Simulation summary

When ilmenite-type lithium metaarsenate is calculated with MACE-MPA-0 (machine-learned potential), the cell volume (hexagonal axes, 30 atoms) is 303.5 Å³.
When Cu6Sn5 (space group C2/c) is calculated with r2SCAN+rVV10, the cell volume (Z = 4) is 765.6 Å³.
When SrCaCrReO6 (space group F-43m, No. 216) is calculated with PBE (remark: doubtful), the cell volume is 475.0 Å³ and the number of atoms in the cell is 40.
We ran r2SCAN on PuRu2Si2 (space group I4/mmm) and found that its cell volume is 168.6 Å³ and its number of atoms in the cell is 10.
We ran PBE+U on Hg2NiF4 (space group Imma, No. 74) and found that its cell volume (Z = 4) is 479.4 Å³ and its volume per atom is 17.12 Å³.
We ran r2SCAN on Ti6Ru6OsAl (space group C2/m, No. 12) and found that its cell volume (Z = 2) is 399.8 Å³.
We ran PET-OMAD-S (machine-learned potential) on gallium mononitride (space group R3m, No. 160) and found that its cell volume (hexagonal axes) is 341.5 Å³, its number of formula units Z is 15 and its volume per atom is 11.38 Å³.
We ran r2SCAN on Pm31AsN30 (space group R-3) and found that its cell volume (hexagonal axes) is 3138 Å³, its number of formula units Z is 3 and its volume per atom is 16.87 Å³.